{"compound": "Y3Ni4Ge4", "space_group": "Immm", "method": "HISS", "cell volume [Å³]": 362.1, "number of formula units Z": 2}
{"compound": "LiNa3C2O6", "space_group": "P-6m2, hexagonal", "method": "HSE06", "cell volume (12 atoms) [Å³]": 146.0}
{"compound": "Rh3CoHf4", "space_group": "I4/mmm, tetragonal", "method": "r2SCAN", "cell volume (Z = 2) [Å³]": 271.7}
{"compound": "Co23Zr6", "space_group": "Fm-3m, cubic", "method": "r2SCAN", "cell volume [Å³]": 1514, "number of atoms in the cell": 116}
{"compound": "AlAgNi", "space_group": "I4mm, tetragonal", "method": "BLYP", "cell volume [Å³]": 91.34, "number of formula units Z": 2, "volume per atom [Å³]": 15.22}
{"compound": "TiHf3", "space_group": "P4/mmm", "method": "r2SCAN", "cell volume [Å³]": 83.88, "number of formula units Z": 1, "volume per atom [Å³]": 20.97}
{"compound": "Hf2BaSrO6", "space_group": "P4/mmm, tetragonal", "method": "r2SCAN", "cell volume [Å³]": 142.7, "number of formula units Z": 1, "volume per atom [Å³]": 14.27}
{"compound": "fcc Ir", "space_group": "Fm-3m", "method": "PBE", "cell volume (4 atoms) [Å³]": 58.08}
{"compound": "ZnCa3Se4", "space_group": "Pm-3m, cubic", "method": "r2SCAN", "cell volume [Å³]": 197.3, "number of formula units Z": 1}
{"compound": "Mn2O3H3I", "space_group": "P21/m, monoclinic", "method": "r2SCAN", "cell volume [Å³]": 260.8, "number of formula units Z": 2}
{"compound": "Np2Al2O5", "space_group": "P4/mmm, tetragonal", "method": "r2SCAN+U", "cell volume (9 atoms) [Å³]": 103.9}
{"compound": "Zn3Mg3S4Se2", "space_group": "P4mm, tetragonal", "method": "PBEsol", "cell volume [Å³]": 210.8, "number of formula units Z": 1}
{"compound": "Pd9V2Te", "space_group": "P4/mmm, tetragonal", "method": "r2SCAN", "cell volume (Z = 1) [Å³]": 183.8}
{"compound": "calcium titanate (CaTiO3)", "space_group": "Amm2, orthorhombic", "method": "r2SCAN", "cell volume [Å³]": 116.0, "number of atoms in the cell": 10}
{"compound": "Ac2ErTbO6", "space_group": "P21/c, monoclinic", "method": "r2SCAN", "cell volume (20 atoms) [Å³]": 318.2}
{"compound": "Al5BN6", "space_group": "P3m1, trigonal", "method": "PBEsol", "cell volume [Å³]": 117.1, "number of atoms in the cell": 12}